Na3Y2ScS6 (C2/m) | r²SCAN | mean Bader atomic volume of sodium: 9.2 Å3 | mean Bader atomic volume of yttrium: 14.2 Å3 | mean Bader atomic volume of scandium: 10.3 Å3 | mean Bader atomic volume of sulfur: 32.6 Å3
rhombohedral YAgAl₂ (R3̄m) | r²SCAN | mean Bader atomic volume of yttrium: 17.0 Å3 | mean Bader atomic volume of silver: 25.2 Å3 | mean Bader atomic volume of aluminum: 17.9 Å3
hexagonal Sc₃IrAl₃Ge₂ (P6̄2m) | r²SCAN | mean Bader atomic volume of scandium: 11.5 Å3 | mean Bader atomic volume of iridium: 37.5 Å3 | mean Bader atomic volume of aluminum: 8.3 Å3 | mean Bader atomic volume of germanium: 29.9 Å3
orthorhombic Sr₂Pt₅Ge₃ (Ibam) | r²SCAN | mean Bader atomic volume of strontium: 17.5 Å3 | mean Bader atomic volume of platinum: 23.5 Å3 | mean Bader atomic volume of germanium: 15.6 Å3
trigonal NaScVBr₆ (P3̄1c) | r2SCAN+U+rVV10 | mean Bader atomic volume of sodium: 9.6 Å3 | mean Bader atomic volume of scandium: 10.3 Å3 | mean Bader atomic volume of vanadium: 12.2 Å3 | mean Bader atomic volume of bromine: 36.4 Å3
Pu4ZrO10 (R-3m) | r2SCAN+U | mean Bader atomic volume of plutonium: 15.1 Å3 | mean Bader atomic volume of zirconium: 10.2 Å3 | mean Bader atomic volume of oxygen: 12.1 Å3
trigonal RbPbMn₂Cl₈ (P3̄) | r2SCAN+U+rVV10 | mean Bader atomic volume of rubidium: 30.4 Å3 | mean Bader atomic volume of lead: 20.9 Å3 | mean Bader atomic volume of manganese: 13.7 Å3 | mean Bader atomic volume of chlorine: 32.4 Å3
tetragonal Ag₈Zn₄Bi (I4/mmm) | r²SCAN | mean Bader atomic volume of silver: 18.2 Å3 | mean Bader atomic volume of zinc: 13.6 Å3 | mean Bader atomic volume of bismuth: 27.1 Å3
Y5S4 (R-3m) | r²SCAN | mean Bader atomic volume of yttrium: 19.5 Å3 | mean Bader atomic volume of sulfur: 27.0 Å3
cubic Ta₆RuGa (Pm3̄) | r²SCAN | mean Bader atomic volume of tantalum: 16.4 Å3 | mean Bader atomic volume of ruthenium: 20.6 Å3 | mean Bader atomic volume of gallium: 17.0 Å3
monoclinic Na₃In₂GaO₆ (C2/m) | r²SCAN | mean Bader atomic volume of sodium: 7.9 Å3 | mean Bader atomic volume of indium: 11.7 Å3 | mean Bader atomic volume of gallium: 7.5 Å3 | mean Bader atomic volume of oxygen: 14.2 Å3
trigonal HfZr₃C₂S₂ (P3m1) | r²SCAN | mean Bader atomic volume of hafnium: 12.3 Å3 | mean Bader atomic volume of zirconium: 12.7 Å3 | mean Bader atomic volume of carbon: 14.9 Å3 | mean Bader atomic volume of sulfur: 21.3 Å3
MoNi2Rh (I-4m2) | r²SCAN | mean Bader atomic volume of molybdenum: 12.9 Å3 | mean Bader atomic volume of nickel: 11.0 Å3 | mean Bader atomic volume of rhodium: 14.9 Å3
rhombohedral RbLi₃(NO₃)₄ (R32) | r²SCAN | mean Bader atomic volume of rubidium: 21.8 Å3 | mean Bader atomic volume of lithium: 3.4 Å3 | mean Bader atomic volume of nitrogen: 5.7 Å3 | mean Bader atomic volume of oxygen: 14.7 Å3
monoclinic Sr₃CuMnO₆ (C2/c) | r2SCAN+U | mean Bader atomic volume of strontium: 15.9 Å3 | mean Bader atomic volume of copper: 11.3 Å3 | mean Bader atomic volume of manganese: 6.6 Å3 | mean Bader atomic volume of oxygen: 13.2 Å3
trigonal LiAgAt₂ (P3m1) | r2SCAN+rVV10 | mean Bader atomic volume of lithium: 4.3 Å3 | mean Bader atomic volume of silver: 26.5 Å3 | mean Bader atomic volume of astatine: 56.7 Å3
orthorhombic copper indium disulfide (CuInS₂) (Pnma) | r²SCAN | mean Bader atomic volume of copper: 13.9 Å3 | mean Bader atomic volume of indium: 15.6 Å3 | mean Bader atomic volume of sulfur: 24.3 Å3
rhombohedral K₈OI₃Cl₃ (R3̄m) | r2SCAN+rVV10 | mean Bader atomic volume of potassium: 22.2 Å3 | mean Bader atomic volume of oxygen: 23.5 Å3 | mean Bader atomic volume of iodine: 58.4 Å3 | mean Bader atomic volume of chlorine: 40.4 Å3
cubic Pt₄AuSe₈ (F4̄3m) | r²SCAN | mean Bader atomic volume of platinum: 18.2 Å3 | mean Bader atomic volume of gold: 28.0 Å3 | mean Bader atomic volume of selenium: 24.9 Å3
Sc3Pt2Sn3 (P-62m) | r²SCAN | mean Bader atomic volume of scandium: 11.0 Å3 | mean Bader atomic volume of platinum: 25.8 Å3 | mean Bader atomic volume of tin: 26.1 Å3
orthorhombic Rh₄ZnGa₃ (Pmmm) | r²SCAN | mean Bader atomic volume of rhodium: 16.2 Å3 | mean Bader atomic volume of zinc: 10.4 Å3 | mean Bader atomic volume of gallium: 10.7 Å3
tetragonal SrAg₄Al₄ (I4/m) | r²SCAN | mean Bader atomic volume of strontium: 22.9 Å3 | mean Bader atomic volume of silver: 29.6 Å3 | mean Bader atomic volume of aluminum: 11.8 Å3
tetragonal Sr₄InP (P4/mmm) | r²SCAN | mean Bader atomic volume of strontium: 25.3 Å3 | mean Bader atomic volume of indium: 75.5 Å3 | mean Bader atomic volume of phosphorus: 52.8 Å3
cubic Ba₂AgTeO₆ (Fm3̄m) | r²SCAN | mean Bader atomic volume of silver: 13.7 Å3 | mean Bader atomic volume of barium: 22.5 Å3 | mean Bader atomic volume of tellurium: 8.5 Å3 | mean Bader atomic volume of oxygen: 13.1 Å3